crystal & symmetry & case & functional & result \\
\hline
calcium carbide Ca$_2$C$_3$ & No. 58 & - & vdW-DF3-opt1 & cell volume per atom 17 A^3/atom \\
C$_4$Mo$_3$N$_2$Ti$_3$ & No. 99 & at the lattice parameters of Ti$_3$Ta$_3$C$_4$N$_2$ & HISS & calculated band gap E$_g$ 0.0 eV \\
lanthanum copper titanium oxide La$_2$CuTi$_3$O$_{10}$ & No. 119 & - & r²SCAN+U & antiferromagnetic-to-paramagnetic transition temperature 13 K; T$_{ord}$ (mean field) 31 K; T$_{CW}$ -31 K; magnon bandwidth W 16 meV; maximum spin-wave velocity 6.7 km s⁻¹ \\
Zr5CuSn3 & P63/mcm & - & r2SCAN & shear modulus G 70.4 GPa; Young's modulus of elasticity 176 GPa; Poisson ratio 0.25; theoretical density 7.65 g/cc; bulk modulus (K) 118 GPa; A^U 0.05 \\